Computed values

CoCuRb2Cl6 (space group C2/m, No. 12) | r2SCAN+U | hole effective mass perpendicular to the bc plane: 0.49 mₑ | effective hole mass along the crystallographic c axis: 2.2 mₑ | hole effective mass along the b axis: 2.4 mₑ
BaZr3O4F6 (space group Fm-3m) | r2SCAN meta-GGA | electron polaron coupling constant α: 7.65 | Frohlich coupling strength for holes: 18.1 | mean energy of the longitudinal polar phonons: 65 meV
Al2Ga2Yb (space group I4/mmm, No. 139), neutral N at an interstitial site (N_{i}), 25-atom cell | r2SCAN+SOC (remark: doubtful) | near-Fermi-level density of states (DOS, window half-width ≈ 0.4 eV): 1.652 states/eV per atom
Mg2Sr3BaAs2P2 (space group Cm, No. 8) | r2SCAN meta-GGA | directionally averaged hole effective mass (harmonic mean): 0.521 mₑ | highest Γ-point phonon frequency of the simulation cell: 308.8 1/cm | energy relative to the composition-weighted average of BaSr3Mg2As4 and BaSr3Mg2P4 in their Cm forms: -3.869 meV per atom
Ni2In-type AlZr2 | r2SCAN meta-GGA | plasma energy: 3.91 eV | r.m.s. Fermi speed: 3.83 ×10⁵ m/s | bulk resistivity × electron mean free path: 12.7 ×10⁻¹⁶ Ω m² | lowest Drude plasma frequency: 3.47 eV | maximum Drude plasma frequency: 4.68 eV | resistivity–mean free path product along the best axis: 9.44 ×10⁻¹⁶ Ω m²
VSiF6 (space group R-3, No. 148) | r2SCAN + SOC | orbital magnetic moment of vanadium with spins along c: -0.028 Bohr magnetons | m_orb(V) for M ∥ a: -0.028 Bohr magnetons
MnSrAsO6 (space group P312, No. 149) | r2SCAN+U | modulus of the manganese nuclear quadrupole coupling e²Qq/h: 11.8 MHz | max. NQR freq. (Mn): 3.53 MHz | As-site Vzz: 0.52 ×10²¹ V/m² | asymmetry parameter η of the As EFG tensor: 0.00 | modulus of the arsenic nuclear quadrupole coupling e²Qq/h: 3.91 MHz | max. NQR freq. (As): 1.96 MHz
Ir3V2Si (space group P4/mmm, No. 123) | DFT (PBEsol) | volume per atom: 13.3 Å³/atom
lithium antimony hexafluoride(10-14) slab (space group R-3, No. 148), F-terminated, with F beneath | r2SCAN meta-GGA | outward shift δz of outer F atoms with respect to mid-slab: 0.07 angstrom
Ti4GeC2P (space group P-6m2, No. 187) | r2SCAN meta-GGA | bulk modulus: 177 GPa
thorium triselenide (space group P2_1/m, No. 11), electron transport | HSE06 + SOC | highest power factor normalised by the relaxation time at 300 K: 18 ×10¹⁰ W/(m K² s) | highest power factor normalised by the relaxation time at 900 K: 83 ×10¹⁰ W/(m K² s)
Zn4Ca (space group Cmcm, No. 63) | r2SCAN meta-GGA | real part of the dielectric function at 633 nm: -18 | imaginary permittivity ε″ at 633 nm: 15
Ca8N5 (space group F-43m) | r2SCAN meta-GGA | modulus of rigidity: 25.7 GPa | Young's modulus: 67.0 GPa | Poisson coefficient: 0.31 | D_calc: 2.45 g/cc | bulk modulus −V(∂P/∂V): 57.5 GPa | AU: 1.1
SnNS (space group P2_1/c, No. 14) | r2SCAN+rVV10 shifted to the HSE06 gap | refractive index at 589 nm normal to the bc plane: 2.49 | nb(589 nm): 4.04 | index of refraction along c at a wavelength of 589 nm: 4.40
CuSrSbTe3 (space group P2_1/m, No. 11), holes in the valence band | r2SCAN + SOC (remark: The undoped crystal's own electrons and holes change the coefficient by 10 μV/K or more up to 10¹⁹ per cm³ at 600 K and up to 10²⁰ at 900 K, and the second set's often at heavier doping and lower temperature too. Those values, of which some even have their sign reversed, hang on the gap, and on giving electrons and holes the same relaxation time. r2SCAN usually makes a gap too narrow. HSE06 gives these bands a gap of 0.89 eV) | thermopower at 300 K for a doping level of 1e+18 cm⁻³: 603 μV K⁻¹ | thermopower at 300 K for a doping level of 1e+19 cm⁻³: 405 μV K⁻¹ | thermopower at 300 K for a doping level of 1e+20 cm⁻³: 204 μV K⁻¹ | thermopower at 300 K for a doping level of 1e+21 cm⁻³: 3 μV K⁻¹
CaCuAs2O7 (space group P21/c) | r2SCAN and HSE06 | highest polar longitudinal optical phonon frequency: 942 1/cm